First-principles data

PBEsol+U run on scheelite-type europium(II) molybdate finished: wavenumber of the most intense infrared band = 794 cm-1, intensity of the strongest IR band = 2349 km/mol, total integrated IR intensity = 4208 km/mol, highest polar LO phonon frequency = 895 cm-1
r2SCAN run on tetragonal Pd14InSb [P4/mmm, no. 123] finished: interband ε_2 averaged over 800–2500 nm = 48
r2SCAN with HSE06 band edges run on Li5ReO6 [C2/m], Mo on Re's site finished: N_unpaired (q = +3) = 0.00, N_unpaired (q = +1) = 0.00, N_unpaired (q = 0) = 1, N_unpaired (q = -1) = 0.00
r2SCAN run on tetragonal Sr10MnRu4O20 [I4/m, no. 87] (remark: the magnetic order is undecided) finished: site magnetic moment (max.) = 3.13 μB, magnetisation μ_0M = 0.32 T, magnetic energy difference ΔE = E_other − E_FM (lowest-energy other order) = 2 meV per magnetic atom
r2SCAN+U run on tetragonal La8CuMn7O24 [P4/mmm, no. 123] finished: number of 5d electrons per lanthanum atom in filled states = 1.1, centroid of the occupied La 5d PDOS (E_F = 0) = -4.91 eV, number of 4f electrons per lanthanum atom in filled states = 0.2, centroid of the occupied La 4f PDOS (E_F = 0) = -3.90 eV, number of 3d electrons per copper atom in filled states = 9.3, centroid of the occupied Cu 3d PDOS (E_F = 0) = -3.71 eV
r2SCAN+rVV10 run on monoclinic LaPtPO [C2/m, no. 12] finished: theoretical density = 9.07 g cm⁻³, energy above the lowest-energy combination of other phases = 48 meV atom⁻¹, cohesive energy (E_coh) = 6.33 eV/atom, Fermi-level density of states = 0.30 per eV per atom
r2SCAN run on hexagonal BaSnGe3O9 [P-6c2, no. 188] finished: maximum TSM electromechanical coupling k² = 0.1 %, largest effective transverse piezoelectric coefficient of a clamped film = 0.07 C/m2, energy harvesting figure of merit in the optimum orientation = 0.1 GPa
r2SCAN run on Ba6Nb2O11 [P1] finished: computed VBM–CBM gap = 3.91 eV
HSE12s run on cubic Co3InC [Pm-3m, no. 221] finished: DOS within ~0.4 eV of E_F = 0.408 states/eV per atom
r2SCAN run on cubic Ba2ZrSnO6 [Fm-3m, no. 225] finished: highest polar LO phonon frequency = 703 cm-1
r2SCAN+rVV10 run on TlMnScTe3 [Cmcm] finished: average atomic basin volume of thallium from Bader analysis = 30.5 Å^3, average atomic basin volume of manganese from Bader analysis = 14.9 Å^3, average atomic basin volume of scandium from Bader analysis = 12.0 Å^3, average atomic basin volume of tellurium from Bader analysis = 40.3 Å^3
r2SCAN+rVV10 run on triclinic C10H10Br8N2Sn [P-1, no. 2] finished: elastic tensor component C11 = 20.7 GPa, elastic tensor component C12 = 9.8 GPa, elastic tensor component C13 = 9.3 GPa, elastic tensor component C22 = 22.6 GPa, elastic tensor component C23 = 10.0 GPa, elastic tensor component C33 = 21.7 GPa
r2SCAN run on rhombohedral Na4InRh3O8 [R-3m, no. 166] finished: CBM effective mass = 1.00 m_e
r2SCAN run on cubic Sc2CuIn [Fm-3m, no. 225] finished: Drude plasma energy ħΩ_p = 3.21 eV, √⟨v_F²⟩ = 3.72 ×10⁵ m/s, interconnect figure of merit ρλ = 18.3 ×10⁻¹⁶ Ω m²
r2SCAN+rVV10 run on monoclinic C5H8O5Zn [P21/c, no. 14] finished: number of 3d electrons per zinc atom in filled states = 10, VBM-referenced center of mass of the occupied Zn 3d partial DOS = -3.97 eV, number of 1s electrons per hydrogen atom in filled states = 0.7, VBM-referenced center of mass of the occupied H 1s partial DOS = -5.34 eV, number of 2p electrons per carbon atom in filled states = 2.6, VBM-referenced center of mass of the occupied C 2p partial DOS = -4.53 eV
r2SCAN+U run on orthorhombic Ca2VO4 [Pbam, no. 55] finished: bulk modulus B_0 = 144 GPa
GAM run on trigonal SrCa2Te3 [P-3m1, no. 164], (11-20) face, 13.6 Å thick film finished: conduction band minimum below the vacuum level = 2.68 eV
r2SCAN+rVV10 run on orthorhombic NaGe3N4 [Aea2, no. 41] finished: G = 80 GPa, Young's modulus E = 202 GPa
HSE06+SOC run on monoclinic InGaTe3 [Cc, no. 9], holes finished: 900 K Seebeck coefficient when doped to 1e+18 carriers per cubic centimeter = 578 uV/K, 900 K Seebeck coefficient when doped to 1e+19 carriers per cubic centimeter = 388 uV/K, 900 K Seebeck coefficient when doped to 1e+20 carriers per cubic centimeter = 212 uV/K, 900 K Seebeck coefficient when doped to 1e+21 carriers per cubic centimeter = 84 uV/K
r2SCAN+rVV10 run on tetragonal AgCdBeBS4 [I-4, no. 82] finished: theoretical density = 4.41 g cm⁻³, cohesive energy (E_coh) = 4.03 eV/atom
r2SCAN run on monoclinic vanadium oxysulfate [P21/c, no. 14], temperature: 300 (remark: without scattering by spins) finished: r2SCAN-BTE phonon thermal conductivity at 300 K, maximised over all directions = 9.38 W m-1 K-1, isotropic average of the lattice thermal conductivity tensor at 300 K without isotopic disorder (phonon Boltzmann equation, r2SCAN meta-GGA) = 7.15 W m-1 K-1, aa component of the lattice thermal conductivity tensor at 300 K (BTE with r2SCAN force constants) = 8.72 W m-1 K-1, r2SCAN lattice thermal conductivity κ_L in the b direction at 300 K from the phonon Boltzmann equation = 3.38 W m-1 K-1, κ_ph ∥ c (300 K, BTE, r2SCAN) = 9.29 W m-1 K-1
HSE06+SOC run on interface of GaAs0.0625P0.9375 with GaAs0.25P0.75, pseudomorphic on Al0.25Ga0.75P(001) finished: conduction-band edge of GaAs0.25P0.75 above that of GaAs0.0625P0.9375 = -0.008 eV, valence-band edge of GaAs0.0625P0.9375 above that of GaAs0.25P0.75 = -0.159 eV, computed E_g(GaAs0.0625P0.9375) = 2.169 eV, computed E_g(GaAs0.25P0.75) = 2.001 eV
r2SCAN run on tetragonal Fe4Ni3 [I4/mmm, no. 139] finished: imaginary part of the interband dielectric function at 3 eV = 14, imaginary part of the interband dielectric function at 5 eV = 5.7
r2SCAN run on RbLi3Se2 [C2/m] finished: hole effective mass at 6° from the c axis = 0.69 m_e, b-axis hole effective mass = 3.0 m_e, hole effective mass at 6° from the normal to the bc plane = 8.9 m_e
SevenNet-l3i5 (machine-learned potential) run on Sc3Ni2Hg [P4/mmm], on the lattice of Sc3Ni2Zn finished: minimum optical phonon frequency ω_min at the Γ point (imaginary modes negative) = 60.23 cm-1
r2SCAN+rVV10 with HSE06 band edges run on tetragonal ordered CdTe0.5Se0.5 [P-4m2, no. 115], N-for-Te substitution, under the most favorable growth conditions for the defect finished: defect formation energy at mid-gap = 2.85 eV
SOGGA11 run on trigonal ordered Cd0.75Hg0.25S0.25Te0.75 [P3m1, no. 156], -1% [11-20] uniaxial strain (remark: without LO-TO splitting) finished: maximum zone-center phonon frequency (no LO-TO splitting) = 256 cm-1
r2SCAN+U run on rhombohedral BaFe2O(BO3)2 [R32, no. 155] finished: Weiss temperature = -703 K
r2SCAN run on hexagonal Zr4AlC2Bi [P-6m2, no. 187] finished: enthalpy of formation = -0.74 eV/atom
DD-RSH-CAM run on cubic ordered Mg0.125Zn0.875Se [F-43m, no. 216], Ta-for-Mg substitution finished: trap level E_t − E_v (+3/+2) = 0.46 eV, trap depth E_c − E_t (+3/+2) = 2.71 eV, trap level E_t − E_v (+2/+1) = 1.07 eV, trap depth E_c − E_t (+2/+1) = 2.10 eV
HSE06 run on hexagonal CaLa2Ag6 [P6/mmm, no. 191], -2.4% [11-20] uniaxial strain finished: computed VBM–CBM gap = 0.00 eV
r2SCAN+rVV10 run on tetragonal Hf3Ge (110)/rhombohedral LaAlO3 (10-14) interface finished: shortest distance across the interface = 2.05 angstrom, interface dipole (ID) = 0.81 eV